Q: What does r²SCAN give for Sr2MgPaS5 (space group Cmc2_1, No. 36)?
A: The Pa-site μ_spin magnitude (incl. SOC) is 0.84 Bohr magnetons.

Task: estimate the rVV10 result for SiS (space group Cmc2_1, No. 36) (+3% biaxial strain parallel to (010), zero out-of-plane strain).
Answer: softest optical mode frequency at q = 0 (negative if unstable) 36.50 cm⁻¹